Co1 Pt2 Sc3 (space group P4/mmm) / PBEsol+SOC / density of states within about 0.2 eV of the Fermi level 0.598 states/eV per atom / largest spin moment on one atom 0.582 μB / largest orbital moment on one atom, in size 0.039 μB
MoPt2Au2 (space group P-3m1) / GW (G0W0@PBEsol) / density of states within about 0.2 eV of the Fermi level 0.774 states/eV per atom